First-principles data

Crystal; Symmetry; Case; Method; Remark; Average electron effective mass [m_0]
CsTlHg₂F₈; P2/m, monoclinic; -; r2SCAN; -; 0.80
C₁₀H₁₀O₂S₂; C2/c, monoclinic; -1.5% biaxial strain parallel to (010); HSE06+D3; -; 2.61
Sr₄LaMn₅O₁₃; Pm, monoclinic; -; r2SCAN+U; -; 1.40
ordered BeBr₀.₅Cl₁.₅; Cm, monoclinic; -; r2SCAN+rVV10; -; 0.61
B4C; Cm; -; r2SCAN; -; 0.69
Sc₂Se₃; C2/m, monoclinic; -; r2SCAN; doubtful; 0.42
Rb₃Na₃CaBr₈; R-3m, rhombohedral; -; r2SCAN+rVV10; -; 0.39
K₂HgSiS₂Se₂; C2, monoclinic; -; PBEsol; -; 0.21